- C₄H₆Se [C2/c]: SCAN+rVV10 volume 11 Å³/atom
- Fe₃Pa(BO₃)₄ [P1]: r2SCAN+U volume 10 Å³/atom
- Si₃C₂Sn [Cm]: PET-MAD-S 1.6 (machine-learned potential) volume 16 Å³/atom
- SrZr₂Pt₂ [I4/mmm]: r²SCAN volume 24 Å³/atom
- Ga₂Al₂N₃P [Cmm2], +0.5% isotropic strain within the (001) plane: r²SCAN volume 13 Å³/atom
- CsMnMoCl₆ [P312]: r2SCAN+U+rVV10 volume 31 Å³/atom
- FeOs₂O₈ [P3̄]: r2SCAN+rVV10 volume 15 Å³/atom
- Hf₃V₂C₃N₂ [I4/mmm]: PBEsol volume 11 Å³/atom